{"formula": "Nb2CN", "sg": "Amm2", "xc": "PBEsol+DMFT", "electronic heat capacity coefficient γ [mJ/(mol K²)]": 4.176}
{"formula": "SrZnIn", "sg": "Pnma", "xc": "r²SCAN", "energy above hull [meV/atom]": 4, "cohesive energy [eV/atom]": 2.34, "states at Fermi level [per eV per atom]": 0.56, "unenhanced Sommerfeld coefficient [mJ/(mol K²)]": 3.96, "density [g/cm³]": 5.59}
{"formula": "ordered BaTa0.5Nb0.5O3", "sg": "P4/mmm", "xc": "PBEsol+DMFT", "electronic heat capacity coefficient γ [mJ/(mol K²)]": 5.095}
{"formula": "Sn2PtLa", "sg": "Cmcm", "xc": "r²SCAN", "energy above hull [meV/atom]": 0.0, "cohesive energy [eV/atom]": 4.98, "states at Fermi level [per eV per atom]": 0.38, "unenhanced Sommerfeld coefficient [mJ/(mol K²)]": 3.60, "density [g/cm³]": 9.54, "formation energy with spin-orbit coupling [eV/atom]": -0.935}
{"formula": "TiZr2Mo", "sg": "Fm-3m", "xc": "PBEsol+DMFT", "electronic heat capacity coefficient γ [mJ/(mol K²)]": 22.268}
{"formula": "GaRh6Ti", "sg": "P4/mmm", "xc": "r²SCAN", "energy above hull [meV/atom]": 21, "cohesive energy [eV/atom]": 5.53, "states at Fermi level [per eV per atom]": 0.76, "unenhanced Sommerfeld coefficient [mJ/(mol K²)]": 14.40, "density [g/cm³]": 11.01}
{"formula": "FeBa3C4", "sg": "P-1", "xc": "PBEsol+DMFT", "electronic heat capacity coefficient γ [mJ/(mol K²)]": 51.592}
{"formula": "VNp3K4S8", "sg": "R-3m", "xc": "r²SCAN+rVV10", "energy above hull [meV/atom]": 20, "cohesive energy [eV/atom]": 4.78, "states at Fermi level [per eV per atom]": 0.20, "unenhanced Sommerfeld coefficient [mJ/(mol K²)]": 7.7, "density [g/cm³]": 4.83, "formation energy with spin-orbit coupling [eV/atom]": -1.758}